Simulation summary

compound & symmetry & functional & result \\
\hline
radium copper mercury oxide Ra2CuHgO4 & P4/mmm & r2SCAN & mean spins with what they induce (Cu) 0.60 μB \\
potassium oxopentachloromolybdate(V) (K2MoOCl5) & Pnma & r²SCAN+U+rVV10 & mean spins with what they induce (Mo) 1 μB \\